First-principles data

Calculations on Ag1 Ba1 Ga3 (Fmm2) with r2SCAN+D4 yield a unit-cell volume (Z = 4) of 452.1 Å³ and a volume per atom of 22.61 Å³.